| formula | symmetry | case | method | remark | result |
|---|---|---|---|---|---|
| non-crystalline Si₀.₂₉₁C₀.₇₀₉:H (14 at.% H, 2.290 g/cc) | - | - | r2SCAN+rVV10 | a learned potential made the glass; this method failed its lab check; its conductivities tend to be low | kAF (T = 100 K) 0.407 W/m·K; kAF (T = 150 K) 0.625 W/m·K; kAF (T = 200 K) 0.787 W/m·K; kAF (T = 250 K) 0.907 W/m·K; kAF (T = 400 K) 1.11 W/m·K; kAF (T = 500 K) 1.19 W/m·K |
| tetragonal FeIr₃Al₂ | P4/mmm | - | DFT-r2SCAN | - | avg. Bader charge (Fe) 0.85 e; avg. Bader charge (Ir) -1.80 e; avg. Bader charge (Al) 2.28 e |
| GaAs (001) with an YRh₂ overlayer | - | - | DFT-r2SCAN | - | interfacial energy 0.03 J/m^2 |
| hexagonal Sc₃Os₃Ge₂B | P6̄2m | (0001) surface | DFT-r2SCAN | - | specific surface energy 2.22 J/m^2 |
| Sr2CoTaO6 | Fm-3m | F on O's site | r2SCAN with HSE06 band edges | - | ZPL for capture of a valence-band hole (initial charge state 0) 2.86 eV; reorganization energy for hole capture by the q = 0 defect 0.71 eV; mean phonon energy ħω for hole capture at q = 0 90 meV; Huang–Rhys factor (lower bound) for hole capture in the 0 charge state 7.9; classical nonradiative hole-trapping barrier (defect charge 0 before capture) 1.61 eV; peak photon energy emitted if hole capture by the 0 charge state is radiative 2.14 eV |
| triclinic SiGeO₄ | P1 | at 2 gigapascals | DFT-HSE06 | - | computed lowest direct bandgap 6.544 eV |
| triclinic Ga₇AlO₁₂ | P1̄ | Cl incorporated on the O sublattice, on the 2i (0.2, 0.47, 0.7) site | r2SCAN with HSE06 band edges | further charges may be stable | (+/0) donor level above the valence band 4.34 eV; (+/0) donor level below the conduction band 0.03 eV |
| monoclinic Li₃Er₂ScSe₆ | C2/m | - | DFT-r2SCAN | - | effective hole mass along the ab-plane normal 0.48 m_e; b-axis hole effective mass 1.2 m_e; effective hole mass parallel to a 1.2 m_e |
| orthorhombic Sr₆Ag₃Fe₅O₁₀Se₄ | C222 | - | DFT-r2SCAN | - | E_form -1.88 eV/atom |
| monoclinic Cs₃Rb₂OsO₆ | C2/m | - | DFT-HSE06 | - | magnitude of the largest Os magnetic moment within atomic spheres 0.42 μ_B |
| monoclinic SrReO₄Cl | C2/m | - | DFT-r2SCAN | - | hole mass parallel to the c-axis 0.77 m_e |
| InP (110) with a TaSi₂ overlayer | - | - | DFT-r2SCAN | - | interfacial energy 1.62 J/m^2 |